DFT results

According to r²SCAN, Li₃Mg₂Be₂Al₃S₁₀ (#122) has a calculated energy band gap of 3.9 eV.